DFT results

Formula, Space group, Functional, Result
ThCoSiC, "P4/nmm, tetragonal", r²SCAN, real dielectric function ε_1(633 nm) 4.5; imaginary permittivity ε″ at 633 nm 13
ScZrS, "P4/nmm, tetragonal", r²SCAN, real dielectric function ε_1(633 nm) 1.4; imaginary permittivity ε″ at 633 nm 11
Zr3Ni20B6, "Fm-3m, cubic", r²SCAN, imaginary permittivity ε″ at 633 nm 23
YFe2Co2, I4/mmm, r²SCAN, real dielectric function ε_1(633 nm) 1.0; imaginary permittivity ε″ at 633 nm 26
Zr2TaC3, "Pnma, orthorhombic", r²SCAN, real dielectric function ε_1(633 nm) 6.9; imaginary permittivity ε″ at 633 nm 6.4
Ca3Mg3Ga8, "Immm, orthorhombic", r²SCAN, real dielectric function ε_1(633 nm) 2.4; imaginary permittivity ε″ at 633 nm 29
Mg8Pd2Ag, "C2/m, monoclinic", r²SCAN, real dielectric function ε_1(633 nm) -13; imaginary permittivity ε″ at 633 nm 22
Ru2AlSi, "P4/mmm, tetragonal", r²SCAN, real dielectric function ε_1(633 nm) 5.0; imaginary permittivity ε″ at 633 nm 4.2
NiAs-type IrSb, -, r²SCAN, real dielectric function ε_1(633 nm) -6.3; imaginary permittivity ε″ at 633 nm 13
LaNiCuP2, "I-4m2, tetragonal", r²SCAN, real dielectric function ε_1(633 nm) -0.01; imaginary permittivity ε″ at 633 nm 10
La4Sb2N2S, "C2/m, monoclinic", r2SCAN+rVV10, real dielectric function ε_1(633 nm) 12; imaginary permittivity ε″ at 633 nm 3.3
Gd2SbI2, "P-3m1, trigonal", r2SCAN+rVV10, real dielectric function ε_1(633 nm) 12; imaginary permittivity ε″ at 633 nm 6.0
BaLaCu10, "Pmmm, orthorhombic", r²SCAN, real dielectric function ε_1(633 nm) -6.2; imaginary permittivity ε″ at 633 nm 9.5
Ag8As, "I4/mmm, tetragonal", r²SCAN, real dielectric function ε_1(633 nm) -15; imaginary permittivity ε″ at 633 nm 14
AcOsAl4Si2, "P4/mmm, tetragonal", r²SCAN, real dielectric function ε_1(633 nm) 6.6; imaginary permittivity ε″ at 633 nm 18
Y3Au8Al3, "C2/m, monoclinic", r²SCAN, real dielectric function ε_1(633 nm) -10; imaginary permittivity ε″ at 633 nm 14
In7Sn2, "P-31m, trigonal", r²SCAN, real dielectric function ε_1(633 nm) -42; imaginary permittivity ε″ at 633 nm 19
Y4IrAl12, "Im-3m, cubic", r²SCAN, real dielectric function ε_1(633 nm) 2.8; imaginary permittivity ε″ at 633 nm 25
La4SbSe2S, "Imma, orthorhombic", r2SCAN+rVV10, real dielectric function ε_1(633 nm) 2.9; imaginary permittivity ε″ at 633 nm 2.8
EuPd2Cu3, P6/mmm, r²SCAN, real dielectric function ε_1(633 nm) -5.7; imaginary permittivity ε″ at 633 nm 14
Pt2Te2Se, "R-3m, rhombohedral", r2SCAN+rVV10, real dielectric function ε_1(633 nm) -9.2; imaginary permittivity ε″ at 633 nm 24
Nb2Si, "P-62m, hexagonal", r²SCAN, real dielectric function ε_1(633 nm) 8.6; imaginary permittivity ε″ at 633 nm 31
cubic LuCu5, -, r²SCAN, real dielectric function ε_1(633 nm) -4.8; imaginary permittivity ε″ at 633 nm 23
RhAu2Bi8, "C2/m, monoclinic", r2SCAN+rVV10, real dielectric function ε_1(633 nm) -5.9; imaginary permittivity ε″ at 633 nm 27